Simulation summary

r²SCAN gives CoNi6Cu5 (Immm, orthorhombic) a volume of the conventional unit cell of 261.6 Å³ and a number of atoms in the cell of 24.
MACE-MPA-0 (machine-learned potential) gives coesite (SiO2) a cell volume of 570.4 Å³, a number of atoms in the cell of 48 and a volume per atom of 11.88 Å³.
r²SCAN gives Mg2IrPt2Zn (P3m1, trigonal) a unit-cell volume of 87.36 Å³ and a number of formula units Z of 1.
r²SCAN predicts that WCo3CuAl3 (P4mm, tetragonal) has a cell volume V (8 atoms) of 102.0 Å³.
r²SCAN gives TlIn3S5 (C2/m, monoclinic) a unit-cell volume of 875.5 Å³ and a number of formula units Z of 4.
r²SCAN+rVV10 predicts that Rb3Ge2Br7 (P21/c, monoclinic) has a cell volume V of 1614 Å³ and a number of atoms in the cell of 48.
HSE gives MgCuSn2Sb4 (I-4) a unit cell volume of 1540 Å³, a number of atoms in the cell of 48 and a volume per atom of 32.07 Å³.
r²SCAN+rVV10 predicts that VCl3 (R-3, rhombohedral) has a volume of the conventional unit cell (hexagonal axes) of 551.3 Å³ and a number of formula units Z of 6.
r²SCAN predicts that Ta3Nb3Sn2 (Pmm2, orthorhombic) has a volume of the conventional unit cell of 148.7 Å³ and a number of formula units Z of 1.
r²SCAN gives Ba2TaMoO6 (Fm-3m) a unit cell volume of 551.6 Å³, a number of atoms in the cell of 40 and a volume per atom of 13.79 Å³.
r²SCAN gives Pt9In2Bi (P4/mmm, tetragonal) a unit-cell volume (12 atoms) of 199.4 Å³.
r²SCAN+D4 predicts that Cs3SbBr6 (Fm-3m, cubic) has a unit cell volume of 1841 Å³ and a number of formula units Z of 4.
MACE-MPA-0 (machine-learned potential) gives CaZn3SeTe3 (R3m, rhombohedral) a unit cell volume (hexagonal axes, Z = 3) of 754.4 Å³.
MACE-MPA-0 (machine-learned potential) predicts that LaGaO3 (Imma) has a cell volume (20 atoms) of 242.9 Å³.
r²SCAN gives HfZrNb2Sn2 (Fmm2, orthorhombic) a unit cell volume of 505.7 Å³ and a number of formula units Z of 4.
r²SCAN predicts that SiTe2 (I-43m, cubic) has a unit cell volume of 12560 Å³ and a number of atoms in the cell of 144.